crystal, symmetry, system, theory, remark, result
"tetragonal CuAlTe2 (001)/tetragonal MgGeAs2 (001) heterojunction, lattice match 2", -, -, r2SCAN+rVV10 with HSE06 band edges, not checked against measurements, valence-band edge of CuAlTe2 above that of MgGeAs2 0.38 eV; conduction-band edge of CuAlTe2 above that of MgGeAs2 0.98 eV
Rb4La3YS8, R-3m, -, r2SCAN+rVV10, -, electron effective mass in the ab plane 0.70 m_e; electron effective mass along the c axis 0.83 m_e
Ge0.9375Sn0.0625/Si0.15625Ge0.84375 on Ge(001), -, -, HSE06 + spin-orbit coupling, -, conduction-band edge of Si0.15625Ge0.84375 above that of Ge0.9375Sn0.0625 0.071 eV; valence-band edge of Ge0.9375Sn0.0625 above that of Si0.15625Ge0.84375 0.227 eV; calculated band gap E_g of Ge0.9375Sn0.0625 0.546 eV; calculated band gap E_g of Si0.15625Ge0.84375 0.844 eV
Ta2W3N5, P-6m2, -, r2SCAN+D3(BJ)-ATM, -, formation energy per atom -0.7 eV atom⁻¹
RaSr2MgSi2O8, P-3m1, -, r2SCAN shifted to the HSE06 gap, -, direct-transition absorption onset at α = 1 × 10⁴ cm⁻¹ 6.75 eV; calculated absorption onset energy minus bandgap 0.34 eV; direct-transition absorption onset at α = 10 × 10⁴ cm⁻¹ 7.51 eV; direct absorption coefficient at 589 nm 0.00 per μm; theoretical maximum power conversion efficiency of a 0.5 μm thick solar cell from direct absorption 0.0 %
Ga2PAs, -, "(110) film, about 10 Å thick", LDA, -, VBM depth below vacuum 5.0 eV
CCl2F3I, Cmce, -, r2SCAN+D3(BJ)-ATM, -, calculated minimum direct band gap 2.480 eV
CsRb3Na2Li2Te4, Fmm2, -, PET-OMat-S (machine-learned potential), -, V/N 37 Å³/atom